{"compound": "chalcopyrite AgGaS2", "space_group": "I-42d", "system": "holes", "method": "HSE06 with spin–orbit coupling", "absolute Seebeck coefficient S(T = 600 K) at doping level N = 1e+18 cm⁻³ [uV/K]": 694, "absolute Seebeck coefficient S(T = 600 K) at doping level N = 1e+19 cm⁻³ [uV/K]": 497, "absolute Seebeck coefficient S(T = 600 K) at doping level N = 1e+20 cm⁻³ [uV/K]": 308, "absolute Seebeck coefficient S(T = 600 K) at doping level N = 1e+21 cm⁻³ [uV/K]": 147}
{"compound": "gallium oxide", "space_group": "Pbcn", "system": "valence-band holes", "method": "r2SCAN with spin–orbit coupling", "absolute Seebeck coefficient S(T = 600 K) at doping level N = 1e+18 cm⁻³ [uV/K]": 885, "absolute Seebeck coefficient S(T = 600 K) at doping level N = 1e+19 cm⁻³ [uV/K]": 687, "absolute Seebeck coefficient S(T = 600 K) at doping level N = 1e+20 cm⁻³ [uV/K]": 488, "absolute Seebeck coefficient S(T = 600 K) at doping level N = 1e+21 cm⁻³ [uV/K]": 291}
{"compound": "Cs4CaMg3F12", "space_group": "R-3m", "system": "electrons in the conduction band", "method": "HSE06 with spin–orbit coupling", "absolute Seebeck coefficient S(T = 600 K) at doping level N = 1e+18 cm⁻³ [uV/K]": -480, "absolute Seebeck coefficient S(T = 600 K) at doping level N = 1e+19 cm⁻³ [uV/K]": -285, "absolute Seebeck coefficient S(T = 600 K) at doping level N = 1e+20 cm⁻³ [uV/K]": -115}
{"compound": "B2 calcium oxide", "system": "electrons in the conduction band", "method": "HSE06 with spin–orbit coupling", "absolute Seebeck coefficient S(T = 600 K) at doping level N = 1e+18 cm⁻³ [uV/K]": -614, "absolute Seebeck coefficient S(T = 600 K) at doping level N = 1e+19 cm⁻³ [uV/K]": -417, "absolute Seebeck coefficient S(T = 600 K) at doping level N = 1e+20 cm⁻³ [uV/K]": -226, "absolute Seebeck coefficient S(T = 600 K) at doping level N = 1e+21 cm⁻³ [uV/K]": -77}
{"compound": "BaSrAuN", "space_group": "Cmcm", "system": "electrons in the conduction band", "method": "HSE06 with spin–orbit coupling", "absolute Seebeck coefficient S(T = 600 K) at doping level N = 1e+18 cm⁻³ [uV/K]": 54, "absolute Seebeck coefficient S(T = 600 K) at doping level N = 1e+19 cm⁻³ [uV/K]": -35, "absolute Seebeck coefficient S(T = 600 K) at doping level N = 1e+20 cm⁻³ [uV/K]": -160, "absolute Seebeck coefficient S(T = 600 K) at doping level N = 1e+21 cm⁻³ [uV/K]": -42}
{"compound": "Zr2InC MAX phase", "system": "electrons in the conduction band", "method": "HSE06 with spin–orbit coupling", "absolute Seebeck coefficient S(T = 600 K) at doping level N = 1e+18 cm⁻³ [uV/K]": 2, "absolute Seebeck coefficient S(T = 600 K) at doping level N = 1e+19 cm⁻³ [uV/K]": 2, "absolute Seebeck coefficient S(T = 600 K) at doping level N = 1e+20 cm⁻³ [uV/K]": 2}
{"compound": "Sc3InS6", "space_group": "R3", "system": "valence-band holes", "method": "HSE06 with spin–orbit coupling", "absolute Seebeck coefficient S(T = 600 K) at doping level N = 1e+18 cm⁻³ [uV/K]": 642, "absolute Seebeck coefficient S(T = 600 K) at doping level N = 1e+19 cm⁻³ [uV/K]": 445, "absolute Seebeck coefficient S(T = 600 K) at doping level N = 1e+20 cm⁻³ [uV/K]": 264, "absolute Seebeck coefficient S(T = 600 K) at doping level N = 1e+21 cm⁻³ [uV/K]": 129}
{"compound": "gallium tantalate", "space_group": "Cmmm", "system": "electrons in the conduction band", "method": "HSE06 with spin–orbit coupling", "absolute Seebeck coefficient S(T = 600 K) at doping level N = 1e+18 cm⁻³ [uV/K]": -554, "absolute Seebeck coefficient S(T = 600 K) at doping level N = 1e+19 cm⁻³ [uV/K]": -358, "absolute Seebeck coefficient S(T = 600 K) at doping level N = 1e+20 cm⁻³ [uV/K]": -176, "absolute Seebeck coefficient S(T = 600 K) at doping level N = 1e+21 cm⁻³ [uV/K]": -70}